Formula & Symmetry & System & Method & Remark & Result & observed \\
\hline
Au$_2$SnTe$_3$ & C2/m & - & r2SCAN+rVV10 & - & minimum Au–Sn interatomic distance 2.66 angstrom; minimum Au–Te interatomic distance 2.67 angstrom & - \\
YHBrCl & P-6m2 & - & r2SCAN+rVV10 & - & average volume per atom 20.8 Å³ per atom & - \\
Zn$_2$Fe$_3$CrO$_8$ & R-3m & at 300 kelvin & r2SCAN+U & - & upper cut-off frequency enclosing 50% of the integrated spectral thermal conductivity κ(ω) 64 cm-1; upper cut-off frequency enclosing 90% of the integrated spectral thermal conductivity κ(ω) 149 cm-1 & - \\
FeSi(100) deposited on B$_4$C(010) & - & - & r2SCAN+rVV10 with HSE06 band edges & - & valence band offset E$_v$(FeSi) − E$_v$(B$_4$C) 0.89 eV; conduction band offset E$_c$(FeSi) − E$_c$(B$_4$C) -1.44 eV & - \\
LiTiF5 & C2/c & F vacancy, site 8f at 0.03 0.26 0.46 & HSE06 hybrid DFT & further charges may be stable & (+1/0) defect level above the top of the valence band 4.93 eV; (+1/0) defect level below the bottom of the conduction band 1.45 eV & - \\
La8Ir3PdAu4 & R-3m & neutral Ir vacancy, 32-atom cell, from the pure elements & r2SCAN meta-GGA & - & ΔE$_f$ 1.80 eV & - \\
Cs$_2$Te & Pnma & electron transport & HSE06 + SOC & - & Seebeck coefficient S at T = 900 K and doping concentration 1e+18 cm⁻³ -484 μV/K; Seebeck coefficient S at T = 900 K and doping concentration 1e+19 cm⁻³ -290 μV/K; Seebeck coefficient S at T = 900 K and doping concentration 1e+20 cm⁻³ -125 μV/K & - \\
La$_2$Se$_3$ & Pnma & - & r2SCAN+rVV10 & - & average QTAIM charge of La 1.83 e; average QTAIM charge of Se -1.22 e & - \\
Sr$_3$Ag$_4$Sn$_7$ & C2/m & - & r2SCAN meta-GGA & - & Ag 4d PDOS per atom integrated over occupied states 9.8; occupied Ag 4d band centre relative to E$_F$ -5.20 eV; Sn 5s PDOS per atom integrated over occupied states 1.6; occupied Sn 5s band centre relative to E$_F$ -7.22 eV; Sn 5p PDOS per atom integrated over occupied states 3.1; occupied Sn 5p band centre relative to E$_F$ -2.69 eV & - \\
Mn2PtSe6 & C2/m & at 300 K & r2SCAN+rVV10 & - & median speed of heat-carrying phonons along the highest-κ direction 1.9 km s⁻¹; median lifetime of heat-carrying phonons along the direction of highest thermal conductivity 30 ps & - \\
Co$_2$Se$_3$S & C2/m & - & r2SCAN+rVV10 & - & average QTAIM charge of Co 0.58 e; average QTAIM charge of Se -0.23 e; average QTAIM charge of S -0.47 e & - \\
BaCrTeO6 & C2 & at 300 K & r2SCAN meta-GGA & - & lattice contribution to the thermal conductivity parallel to a 4.0 W m-1 K-1; b-direction phonon thermal conductivity k$_{ph}$ 3.8 W m-1 K-1; lattice thermal conductivity along the c axis 2.2 W m-1 K-1 & - \\
Rb2W3Mo3Te3Se3 & P-6 & - & r2SCAN meta-GGA & - & shear elastic modulus 16 GPa; Young's modulus E 40 GPa & - \\
KReO4 & I41/a & - & r2SCAN+rVV10 & - & B$_0$ 30 GPa & bulk modulus 18 GPa \\
Rb$_3$Y$_2$ScTe$_6$ & C2/m & - & r2SCAN+rVV10 shifted to the HSE06 gap & - & theoretical onset–gap separation (E$_{onset}$ − E$_{gap}$) 0.80 eV; direct absorption onset at α = 10 μm⁻¹ 2.80 eV; direct-transition absorption coefficient α(589 nm) 0.00 per μm; theoretical maximum power conversion efficiency of a 0.5 μm thick solar cell from direct absorption 6.3 % & - \\
LiCaCoH6 & F-43m & -2% biaxial strain in the (110) plane & HSE06+BSE & - & refractive index at 589 nm including excitonic effects 2.074 & - \\
Rh$_4$Ga$_3$Ge & P4/mmm & - & r2SCAN meta-GGA & - & σ$_{abs}$/V for a small spherical nanoparticle in water at λ = 400–700 nm 16 μm²/μm³; σ$_{abs}$/V for a small spherical nanoparticle in water at λ = 700–1350 nm 6.2 μm²/μm³ & - \\
Mo2IrB2 & Pnnm & (010) surface, ending in B over Ir & r2SCAN meta-GGA & - & B surface-atom displacement along the outward normal, referenced to the slab center -0.21 angstrom & - \\
RbCo2Se2 & I4/mmm & - & HSE06 hybrid DFT & - & magnetic moment 0.99 μB per atom & - \\
Gd$_3$ScO & Pm-3m & under biaxial strain of +2.4% in the (001) plane & r2SCAN meta-GGA & not the ground state; without LO-TO splitting & top zone-centre optical mode 281 cm-1 & - \\
RbKPb$_2$P$_2$ & P3m1 & - & PET-MAD-S 1.6 (machine-learned potential) & without LO-TO splitting & top zone-centre optical mode 274 cm-1 & - \\
TiVNi & I4mm & - & DFT (PBEsol) & - & density of states N(E) averaged over approximately E$_F$ ± 0.2 eV 1.087 states/eV per atom; avg. Fermi velocity v$_F$ 2.345 10⁵ m/s; isotropic shear modulus μ (Hill approximation) 45.40 GPa; E$_{Hill}$ 125.2 GPa; elastic constant C$_{11}$ 235.5 GPa; elastic constant C$_{12}$ 99.67 GPa & - \\
In$_5$Bi$_2$Te & Fmm2 & - & MS0 & - & density of states N(E) averaged over approximately E$_F$ ± 0.4 eV 0.434 states/eV per atom & - \\
InUCl$_5$ & C2/c & - & r2SCAN+U & - & E$_{form}$ -1.75 eV per atom & - \\